{"compound": "Ga6Hf5", "space_group": "Cmmm", "method": "DFT (r2SCAN)", "unit cell volume [Å³]": 400.2, "number of atoms in the cell": 22}